CuMnFeS4 (space group P4122), (110) surface, ending in Cu over Mn2Fe2S8 by DFT (r2SCAN) → mean of the two principal surface stresses (tension positive) 1.4 N/m
Na<sub>3</sub>GaS<sub>3</sub> (10-2) surface (space group P2<sub>1</sub>/c), Na-terminated, with Na beneath by DFT (r2SCAN) → mean of the two principal surface stresses (tension positive) 0.1 N/m
CuBSe<sub>2</sub> (021) surface (space group C2/m), B-terminated, with Se beneath by DFT (r2SCAN) → mean of the two principal surface stresses (tension positive) 0.9 N/m
TiCrAs<sub>2</sub> (10-10) surface (space group P-3m1), As-terminated, with Cr beneath by DFT (r2SCAN) → mean of the two principal surface stresses (tension positive) 0.4 N/m
ScPd<sub>2</sub>In<sub>4</sub> (100) surface (space group P4/mmm), terminated by a half layer of PdIn<sub>2</sub>, with ScPdIn<sub>2</sub> beneath by DFT (r2SCAN) → mean of the two principal surface stresses (tension positive) 1.0 N/m
La<sub>4</sub>Pd<sub>10</sub>In<sub>21</sub> (40-1) surface (space group C2/m), In-terminated, with LaIn beneath by DFT (r2SCAN) → mean of the two principal surface stresses (tension positive) 0.8 N/m
CdIn<sub>2</sub>GeAs<sub>4</sub> (001) surface (space group I-42m), terminated by a half layer of In, with 2 As beneath by r²SCAN+rVV10 → mean of the two principal surface stresses (tension positive) 0.6 N/m
SrNi<sub>2</sub>P<sub>2</sub> (001) surface (space group I4/mmm), terminated by a half layer of Sr, with P beneath by DFT (r2SCAN) → mean of the two principal surface stresses (tension positive) 1.0 N/m
Sc<sub>2</sub>TiRh<sub>5</sub>B<sub>2</sub> (311) surface (space group P4/mbm), terminated by a half layer of Rh, with ScRhB beneath by DFT (r2SCAN) → mean of the two principal surface stresses (tension positive) 2.2 N/m
As<sub>2</sub>TeSe<sub>2</sub> (100) surface (space group C2/m), Te-terminated, with As beneath by r²SCAN+rVV10 → mean of the two principal surface stresses (tension positive) 0.1 N/m
CaTaO2N (space group Pmc21), (110) surface, ending in O (out of Ca2ON) over Ta, ON, Ca2N (out of Ca2ON) and O by DFT (r2SCAN) → mean of the two principal surface stresses (tension positive) -0.4 N/m
Y<sub>5</sub>Si<sub>3</sub> (10-11) surface (space group P6<sub>3</sub>/mcm), terminated by a half layer of Y, with Si, Y, YSi, Y, Si and 2 Y beneath by DFT (r2SCAN) → mean of the two principal surface stresses (tension positive) 0.9 N/m
CaRhSn<sub>2</sub> (001) surface (space group Cmcm), Sn-terminated, with CaRh beneath by DFT (r2SCAN) → mean of the two principal surface stresses (tension positive) 0.8 N/m
Zr<sub>6</sub>C<sub>2</sub>O<sub>3</sub>N (131) surface (space group C2/m), Zr<sub>6</sub>C<sub>2</sub>O<sub>3</sub>N-terminated, with Zr<sub>6</sub>C<sub>2</sub>O<sub>3</sub>N beneath by DFT (r2SCAN) → mean of the two principal surface stresses (tension positive) 3.5 N/m
BaAuAs (10-10) surface (space group P6<sub>3</sub>/mmc), AuAs-terminated, with 2 Ba beneath by r²SCAN+rVV10 → mean of the two principal surface stresses (tension positive) 0.1 N/m
CrTi<sub>2</sub>S<sub>6</sub> (40-1) surface (space group C2/m), S-terminated, with Ti beneath by r²SCAN+rVV10 → mean of the two principal surface stresses (tension positive) -0.4 N/m
Nb2VSe4 (space group C2/m), (100) surface, ending in half a plane of V over Se by DFT (r2SCAN) → mean of the two principal surface stresses (tension positive) 0.0 N/m
Gd6BiO12 (space group R-3), (14-50) surface, ending in 2 O over Gd6BiO8 by DFT (r2SCAN) → mean of the two principal surface stresses (tension positive) 0.8 N/m
SmCrGe<sub>3</sub> (10-11) surface (space group P6<sub>3</sub>/mmc), terminated by a half layer of Cr, with Sm beneath by DFT (r2SCAN) → mean of the two principal surface stresses (tension positive) 0.7 N/m
MnRhGe (110) surface (space group Ima2), terminated by a half layer of Rh, with Mn beneath by DFT (r2SCAN) → mean of the two principal surface stresses (tension positive) 0.0 N/m
La<sub>2</sub>BiO<sub>2</sub> (001) surface (space group I4/mmm), terminated by a half layer of Bi, with La beneath by DFT (r2SCAN) → mean of the two principal surface stresses (tension positive) -0.6 N/m
In<sub>3</sub>BiTe (001) surface (space group P2<sub>1</sub>/m), In-terminated, with Te beneath by r²SCAN+rVV10 → mean of the two principal surface stresses (tension positive) -0.2 N/m
Y<sub>2</sub>Ni<sub>3</sub>PdGa<sub>4</sub> (112) surface (space group P-4m2), NiGa-terminated, with Y<sub>2</sub>NiPdGa<sub>2</sub> beneath by DFT (r2SCAN) → mean of the two principal surface stresses (tension positive) 1.4 N/m
Y<sub>4</sub>Si<sub>2</sub>O<sub>7</sub>S<sub>3</sub> (101) surface (space group I4<sub>1</sub>/amd), terminated by a half layer of S, with Si beneath by DFT (r2SCAN) → mean of the two principal surface stresses (tension positive) 0.8 N/m
D019 Ti<sub>3</sub>In (10-10) surface, TiIn-terminated, with 2 Ti beneath by DFT (r2SCAN) → mean of the two principal surface stresses (tension positive) 2.1 N/m
Ta<sub>5</sub>Ge<sub>3</sub> (100) surface (space group I4/mcm), Ta-terminated, with Ge beneath by DFT (r2SCAN) → mean of the two principal surface stresses (tension positive) 2.8 N/m
In<sub>3</sub>TeSe<sub>3</sub> (10-14) surface (space group R-3), Se-terminated, with In beneath by r²SCAN+rVV10 → mean of the two principal surface stresses (tension positive) 0.3 N/m
ordered ScTe<sub>0.75</sub>Se<sub>0.25</sub> (110) surface (space group Cmmm), terminated by a half layer of Te, with Sc beneath by DFT (r2SCAN) → mean of the two principal surface stresses (tension positive) 1.3 N/m
BiPS<sub>4</sub> (bismuth thiophosphate) (space group Ibca), (101) facet, BiS<sub>4</sub>-terminated, with S beneath by r²SCAN+rVV10 → mean of the two principal surface stresses (tension positive) 0.0 N/m
Pb<sub>5</sub>(PO<sub>4</sub>)<sub>3</sub>Cl (lead chlorophosphate) (space group P6<sub>3</sub>/m), (10-12) facet, terminated by O (out of Pb<sub>2</sub>O), with a half layer of Pb<sub>2</sub>O<sub>2</sub>, O, a half layer of Pb<sub>2</sub>P<sub>2</sub>O<sub>2</sub>, a half layer of Pb<sub>2</sub>O<sub>2</sub>, 2 Pb (out of Pb<sub>2</sub>O) and O beneath by DFT (r2SCAN) → mean of the two principal surface stresses (tension positive) 0.2 N/m
LiCaSi2 (space group Pnma), (001) surface, ending in Si over Ca by DFT (r2SCAN) → mean of the two principal surface stresses (tension positive) -0.5 N/m
4H-Ge (space group P63/mmc), (10-11) surface, ending in Ge over Ge and Ge by DFT (r2SCAN) → mean of the two principal surface stresses (tension positive) 1.5 N/m